DFT results

Formula	Space group	Functional	Volume of the unit cell (16 atoms) [Å³]	Volume per atom [Å³]
TaNb₂Ru	F4̄3m, cubic	DFT-PBEsol	260.3	16.27